Calculated properties

Calculations on hexagonal beryllium oxide (0001)A grown on rhombohedral molybdenum disulfide (0001) with r²SCAN+rVV10 with HSE06 band edges yield a valence offset (film less substrate) of -1.87 eV and a conduction offset (film less substrate) of 6.32 eV.

With r²SCAN+rVV10, we obtain for Dy(H2PO2)3 (C2/m) (remark: 4f levels left out) an energy above hull of 75 meV/atom and a density of 2.99 g/cm³.